Crystal; Symmetry; System; Functional; Remark; Result; lab value
La5Sn3C; No. 193; (10-10) surface plane, outermost layer Sn, subsurface La; DFT (r2SCAN); -; surface energy 0.93 J/m2; -
ordered ZnTe0.125Se0.875; No. 216; absolute temperature 600 K; DFT (r2SCAN); -; "frequency below which heat is carried (50%) 40 cm-1; frequency below which heat is carried (90%) 95 cm-1"; -
LiTa6O15; No. 26; -; DFT (r2SCAN); metallic, and in good metals electrons carry most of the heat; "bulk over shear modulus 2.19; longitudinal sound speed 6.15 km/s; transverse sound speed 3.27 km/s; mean sound speed 3.66 km/s; Debye temperature 460 K; minimum lattice thermal conductivity 1.3 W/(m K)"; -
MgIrAl; No. 189; -; DFT (r2SCAN); -; "mean Bader charge (Mg) 1.61 e; mean Bader charge (Ir) -3.48 e; mean Bader charge (Al) 1.87 e"; -
Mg2MnIn3S8; C2/m; -; DFT (r2SCAN); -; "rms displacement at 298 K (Mg, a) 0.103 Å; rms displacement at 298 K (Mg, b) 0.106 Å; rms displacement at 298 K (Mg, c) 0.102 Å; rms displacement at 298 K (Mn, a) 0.105 Å; rms displacement at 298 K (Mn, b) 0.093 Å; rms displacement at 298 K (Mn, c) 0.088 Å"; -
RaFe2O3(OH)2·9H2O; No. 2; -; r2SCAN+U+rVV10; -; volume 8.9 Å³/atom; -
BaSrPt; No. 156; -; r2SCAN+rVV10; -; "field gradient Vzz (Ba) -2.24 ×10²¹ V/m²; field gradient's asymmetry (Ba) 0.00; quadrupole coupling size (Ba) 12.8 MHz; highest NQR line (Ba) 6.39 MHz; field gradient Vzz (Sr) 0.93 ×10²¹ V/m²; field gradient's asymmetry (Sr) 0.00"; -
Ag2SnSiS4; Pmn21; -; r2SCAN + spin-orbit coupling; -; undoped carriers of each sign (900 K) 1.3e+15 per cm³; -
Pr4O4Se3; Amm2; -; DFT (r2SCAN); -; "powder d 26.7 pm/V; largest d with pump and harmonic polarised alike 47.7 pm/V; Miller ratio 0.114 pm/V"; -
CdLaLuSiO6; No. 146; -; DFT (PBEsol); -; "lowest optical phonon at the zone centre (negative if imaginary) 106.6 cm⁻¹; mean electronic relative permittivity 4.666; long-wavelength refractive index (mean over directions) 2.160; birefringence (extraordinary less ordinary index) -0.099"; -
IrAgZn4; No. 12; -; DFT (r2SCAN); -; "colour CIELAB (L*) 77; colour CIELAB (a*) 6; colour CIELAB (b*) 2; colour CIELAB (C*) 6"; -
potassium chlorate(V) (KClO3); No. 62; -; r2SCAN shifted to the HSE06 gap; -; "refractive index at 589 nm (along a) 1.53; refractive index at 589 nm (along b) 1.64; refractive index at 589 nm (along c) 1.58"; KClO3 (monoclinic, P21/m): refractive index = 1.409 (at 589 nm, lower of two listed indices)
fcc Ag(100)/trirutile MgSb2O6(001) stack, coincidence cell 2; -; -; r2SCAN+rVV10; this method failed a lab check: work of separation; work of separation 1.65 J/m²; -
zinc-blende Si0.5Ge0.5; -; F_i–C_Si, ordered alloy structure; hybrid DFT (HSE06); "C_Si–F_i(+1) can rearrange into a lower defect; C_Si(0) can rearrange into a lower defect; F_i can rearrange into a lower defect"; binding energy (positive if they attract) (Fermi level at mid-gap) -0.01 eV; -
LaRu; No. 62; -; DFT (r2SCAN); -; "interband ε2 (0.5 eV) 44; interband ε2 (0.75 eV) 41; interband ε2 (1 eV) 39; interband ε2 (1.25 eV) 37; interband ε2 (1.5 eV) 34; interband ε2 (2 eV) 24"; -
PbBi2MgTi2O9; No. 1; -; hybrid DFT (HSE06); -; "computed least direct gap 4.21 eV; computed band gap with spin-orbit coupling 3.18 eV; density 7.18 g/cm³; energy above competing phases 13 meV/atom"; -
CrMn3Ir12; No. 123; -; DFT (r2SCAN); -; "resistivity times mean free path along worst axis 14.4 ×10⁻¹⁶ Ω m²; spin polarisation of current 11 %"; -
wurtsalt ZnZrN2; No. 156; Co_Zr, reservoirs: phases into which the host would decompose; r2SCAN with HSE06 band edges; -; "formation energy with Fermi level at valence band top (charge +3) 3.06 eV; formation energy with Fermi level at valence band top (charge +2) 3.28 eV; formation energy with Fermi level at valence band top (charge +1) 3.55 eV; formation energy with Fermi level at valence band top (charge 0) 4.08 eV; formation energy with Fermi level at valence band top (charge -1) 4.81 eV; formation energy with Fermi level at valence band top (charge -2) 6.12 eV"; -
ZnAlPO; No. 29; -; DFT (r2SCAN); -; "lowest optical phonon at the zone centre (negative if imaginary) 94.76 cm⁻¹; mean electronic relative permittivity 6.415; long-wavelength refractive index (mean over directions) 2.533"; -
HfZr2NbN4; Pmmm; -; hybrid DFT (HSE06); -; density of states within about 0.2 eV of the Fermi level 0.285 states/eV per atom; -
Ti7WN8; No. 225; -; DFT (r2SCAN); -; "mean Bader basin volume (Ti) 7.7 Å³; mean Bader basin volume (W) 11.5 Å³; mean Bader basin volume (N) 10.9 Å³"; -
HgCd2SeS2; No. 36; Li_Hg; DD-RSH-CAM; further charges may be stable; "transition level above valence band (+1/-1) 0.25 eV; transition level below conduction band (+1/-1) 1.55 eV"; -
Ca6PdZn5; No. 65; -; DFT (r2SCAN); -; "mean Bader basin volume (Ca) 15.1 Å³; mean Bader basin volume (Pd) 35.2 Å³; mean Bader basin volume (Zn) 32.0 Å³"; -
Ru4Co3; No. 139; -; DFT (PBEsol); -; volume 12.0 Å³/atom; -
α-lanthanum metaborate; -; -; DFT (r2SCAN); -; static dielectric constant 8.9; -
Pd2Ag2Ga7; No. 12; -; DFT (r2SCAN); -; "plasma frequency 5.28 eV; rms Fermi velocity 8.00 ×10⁵ m/s; resistivity times mean free path 15.2 ×10⁻¹⁶ Ω m²; lowest plasma frequency 4.60 eV; highest plasma frequency 6.22 eV; resistivity times mean free path along best axis 11.7 ×10⁻¹⁶ Ω m²"; -
Rb3CeAc2S6; C2/m; -; r2SCAN+rVV10; -; "vibrational free energy (50 K) 25 meV/atom; vibrational free energy (100 K) 20 meV/atom; vibrational free energy (200 K) -4 meV/atom; vibrational free energy (298 K) -39 meV/atom; vibrational free energy (600 K) -190 meV/atom; vibrational free energy (1000 K) -449 meV/atom"; -
Cd2BiSbO6; No. 146; -; SevenNet-l3i5 (machine-learned potential); -; elastic Debye temperature 300.3 K; -
Na2PuTiSe4; No. 10; -; DFT (r2SCAN); -; "site moments (Pu) 4.66 μB; site moments (Ti) 1.04 μB"; -
AgAl5Se8; No. 111; -; r2SCAN and r2SCAN+rVV10; signs depend on the cell's orientation; "electrons' part of the Pockels coefficient (r63) 1.10 pm/V; electrons' part of the Pockels coefficient (r41) 1.10 pm/V"; -
BaSrMgAs2; No. 36; -; DFT (PBEsol); -; lowest optical phonon at the zone centre (negative if imaginary) 62.76 cm⁻¹; -
La3MnFe8; No. 160; -; DFT (r2SCAN); -; site moments (Mn) 3.95 μB; -